Computed values

Q: What does HSE (32% exact exchange) with Kumagai-Oba charge correction give for the C impurity in Al$_{16}$Ga$_{32}$N$_{48}$?
A: The (+/−) CTL depth is 0.322 eV, the U_eff is 0.443 eV and the E$_{opt}$ is 1.55 eV.

Task: estimate the HSE (32% exact exchange) with Kumagai-Oba charge correction result for the C impurity in Al$_{17}$Ga$_{28}$In$_{3}$N$_{48}$.
Answer: (+/−) CTL depth 0.380 eV, U_eff 0.599 eV and E$_{opt}$ 1.45 eV